{"formula": "Li3Cu", "sg": "Fm-3m, cubic", "xc": "MACE-MPA-0 (machine-learned potential)", "frequency of the lowest Γ-point optical mode (negative values denote imaginary frequencies) [1/cm]": 157.0}
{"formula": "antiperovskite Sr3SnO", "sg": "Pm-3m, cubic", "case": "negative charge carriers (e⁻)", "xc": "r2SCAN with spin–orbit coupling", "remark": "The undoped crystal's own electrons and holes change the coefficient by 10 μV/K or more up to 10¹⁹ per cm³ at 300 K, up to 10¹⁹ at 600 K and up to 10²⁰ at 900 K, and the second set's often at heavier doping and lower temperature too. Those values, of which some even have their sign reversed, hang on the gap, and on giving electrons and holes the same relaxation time. r2SCAN usually makes a gap too narrow. HSE06 gives these bands no gap", "peak relaxation-time-normalized power factor at 300 K [×10¹⁰ W/(m K² s)]": 3.8, "peak relaxation-time-normalized power factor at 600 K [×10¹⁰ W/(m K² s)]": 10, "peak relaxation-time-normalized power factor at 900 K [×10¹⁰ W/(m K² s)]": 18}
{"formula": "Ba2H3Br", "sg": "P-3m1, trigonal", "case": "S on the Br site, substitution level 1/9", "xc": "EV93", "calculated gap between the highest occupied and lowest unoccupied levels [eV]": 0.000}
{"formula": "MoNi2Pt5", "sg": "Pbam, orthorhombic", "xc": "r2SCAN", "g(E_F) [per eV per atom]": 0.90}
{"formula": "Ni2AsSe2", "sg": "P6_3/mmc, hexagonal", "case": "2D sheet, 1-layer slab", "xc": "r2SCAN", "density of states N(E) averaged over approximately E_F ± 0.2 eV [states/eV per atom]": 0.450}
{"formula": "NiPt", "sg": "C2/m, monoclinic", "case": "neutral Ni monovacancy (next to 4 Ni and 8 Pt), supercell size: 32 atoms", "xc": "PBEsol", "remark": "doubtful: it relaxed to a cell whose proportions differ from the given one's by over 8%", "density of states N(E) averaged over approximately E_F ± 0.4 eV [states/eV per atom]": 1.512, "spin polarization ratio near the Fermi energy [%]": -36.00, "total magnetization of the cell [Bohr magnetons]": 13.99, "maximum local spin moment [Bohr magnetons]": 0.793}
{"formula": "Na2MnGe2Se6", "sg": "I4/mcm, tetragonal", "case": "300 K", "xc": "r2SCAN+rVV10", "lattice thermal conductivity along the a axis within a single 100 nm grain [W/(m K)]": 0.60, "lattice contribution to the thermal conductivity along b within one grain of size 100 nm [W/(m K)]": 0.60, "lattice thermal conductivity along the c axis within a single 100 nm grain [W/(m K)]": 1.2}
{"formula": "MoCoPt6", "sg": "C2/m", "xc": "r2SCAN", "calculated E_g (with SOC) [eV]": 0.00}
{"formula": "AgTa3O8", "sg": "P2_1/c, monoclinic", "xc": "HSE06", "calculated smallest direct gap [eV]": 3.88, "calculated E_g (with SOC) [eV]": 3.71, "calculated smallest same-k valence-to-conduction gap with SOC [eV]": 3.79}
{"formula": "Ba2FeO4", "sg": "P2_1/c, monoclinic", "case": "(010) slab, BaO termination above BaO, from the bulk band edges", "xc": "HSE06", "conduction band minimum below the vacuum level [eV]": 2.09}
{"formula": "Cu2In3", "sg": "P-3m1", "xc": "LDA", "heat of formation [eV per atom]": 0.08}
{"formula": "ordered Mg0.5Hg0.5S", "sg": "P-4m2, tetragonal", "xc": "PET-OMat-S (machine-learned potential)", "remark": "doubtful", "Tr(κ_L)/3 at 300 K [W/(m K)]": 2.788, "phonon thermal conductivity κ_ph in the plane normal to c at 300 K [W/(m K)]": 3.421, "κ_ph ∥ c at 300 K [W/(m K)]": 1.523, "average lattice thermal conductivity of the isotopically pure crystal at 300 K [W/(m K)]": 2.832}
{"formula": "CaAg2MgF6", "sg": "P2_1/c, monoclinic", "xc": "r2SCAN", "energy separation between the two highest valence bands [eV]": 0.00}
{"formula": "FeB2", "sg": "Pnma", "xc": "HSE06", "ε_inf": 30.1, "refractive index n": 5.48, "optical anisotropy Δn": 1.678, "reflectivity below the band gap": 0.478, "electronic polarizability α_e [Å³ per formula unit]": 4.59}
{"formula": "zincblende indium monoantimonide", "sg": "F-43m, cubic", "case": "neutral In monovacancy, at the In-rich extreme", "xc": "r2SCAN+rVV10", "defect formation energy [eV]": 2.38}
{"formula": "Ag2HgGeS2Se2", "sg": "C2, monoclinic", "xc": "r2SCAN", "average distance d_avg from S to the 4 nearest atoms [Å]": 2.477}
{"formula": "BaCoOS", "sg": "Cmcm, orthorhombic", "case": "Co 2p core level, reference: CoTe2, in space group 164", "xc": "r2SCAN", "initial-state BE shift [eV]": 0.33}
{"formula": "GeSn10C", "sg": "P3m1, trigonal", "xc": "PET-OMat-S (machine-learned potential)", "C44 [GPa]": 17.83, "Poisson's ratio (Voigt–Reuss–Hill average)": 0.301, "empirically predicted hardness H_V [GPa]": 2.735, "aggregate compressional wave velocity V_P [km/s]": 3.414, "isotropic aggregate V_S [km/s]": 1.821, "Debye characteristic temperature from elastic data [K]": 190.3}
{"formula": "Ba8CuIn2", "sg": "C2/m, monoclinic", "xc": "r2SCAN", "volume per atom [Å³ per atom]": 45.1}
{"formula": "FrKAlAgCl6", "sg": "F-43m, cubic", "xc": "HSE06+BSE", "E_b (lowest direct exciton) [eV]": 0.915, "spectral reflectance at 589 nm [%]": 9.451, "n(589 nm)": 1.888}
{"formula": "Ra3PbSe4", "sg": "Cmmm, orthorhombic", "xc": "r2SCAN+rVV10", "calculated smallest direct gap [eV]": 2.50, "calculated E_g (with SOC) [eV]": 1.98}
{"formula": "FrMnBr3", "sg": "P6_3/mmc, hexagonal", "xc": "HSE06", "calculated smallest direct gap [eV]": 4.73, "calculated E_g (with SOC) [eV]": 4.60}
{"formula": "ordered Ba1.5Sr0.5MgSi2O7", "sg": "Cm, monoclinic", "case": "600 K", "xc": "r2SCAN", "heat-carrier mean free path (median) [nm]": 15, "median group velocity v_g of the heat carriers [km/s]": 2.8, "median relaxation time of heat-carrying phonons [ps]": 5.8}
{"formula": "TaCo2In", "sg": "Fm-3m, cubic", "case": "cell parameters taken from TaRu2In", "xc": "MACE-MPA-0 (machine-learned potential)", "frequency of the lowest Γ-point optical mode (negative values denote imaginary frequencies) [1/cm]": 117.0}
{"formula": "RbAgAc2F8", "sg": "Pmmm, orthorhombic", "xc": "r2SCAN", "energy above the hull (EAH) [meV per atom]": 67, "atomization energy per atom [eV per atom]": 5.15, "D_calc [g/cm3]": 6.06, "formation energy with SOC [eV per atom]": -3.667}
{"formula": "ScF3 (scandium(III) fluoride)", "sg": "Pm-3m, cubic", "xc": "HSE06", "calculated energy gap [eV]": 8.77}
{"formula": "LuTeI", "sg": "P3m1, trigonal", "xc": "r2SCAN+rVV10", "electron DOS effective mass [m_e]": 2.4, "effective DOS N_c (T = 300 K) [cm⁻³]": 9.2e+19, "ΔE to next CB [eV]": 1.84, "valence-band hole effective mass [m_e]": 1.2, "DOS effective mass m*_DOS (holes) [m_e]": 2.7, "valence band effective density of states N_v at 300 K [cm⁻³]": 1.1e+20}
{"formula": "MgZrO3 (magnesium zirconium trioxide)", "sg": "R3c, rhombohedral", "xc": "r2SCAN", "pressure coefficient dω/dp of the highest optical phonon [cm-1/GPa]": 3.3, "−∂ln ν/∂ln V for the topmost phonon mode": 0.71, "γ_min for phonon modes with ω ≥ 50 cm-1": 0.71, "volumetric elastic modulus [GPa]": 160}
{"formula": "cubic ZrC(100)/cubic ScPtSb(110)", "xc": "r2SCAN+rVV10 with HSE06 band edges", "remark": "this method failed a lab check: a barrier's change between two metals on one substrate", "Schottky barrier height for electrons [eV]": 0.69, "Schottky barrier height for holes [eV]": 0.09}
{"formula": "C16H10O5", "sg": "Pc, monoclinic", "xc": "r2SCAN+rVV10", "electron DOS effective mass [m_e]": 3.3, "effective DOS N_c (T = 300 K) [cm⁻³]": 1.5e+20, "ΔE to next CB [eV]": 0.00, "valence-band hole effective mass [m_e]": 2.7, "DOS effective mass m*_DOS (holes) [m_e]": 3.8, "valence band effective density of states N_v at 300 K [cm⁻³]": 1.8e+20}
{"formula": "hexagonal VB2(10-12) on top of hexagonal C(0001)", "xc": "r2SCAN+rVV10", "work of separation per unit area [J m-2]": 1.14, "shortest nearest-neighbor distance across the interface [Å]": 2.25, "contact potential V_c [eV]": -0.48}
{"formula": "VRu2Zn", "sg": "P4/mmm", "xc": "HSE06", "volume per atom [Å³ per atom]": 13.2}